{"compound": "MoSTe", "space_group": "R3m", "method": "r2SCAN+D3(BJ)", "unit cell volume (hexagonal axes) [Å³]": 189.5, "number of formula units Z": 3}
{"compound": "CoBr2", "space_group": "I-42d", "method": "r2SCAN+U", "unit cell volume [Å³]": 368.2, "number of formula units Z": 4}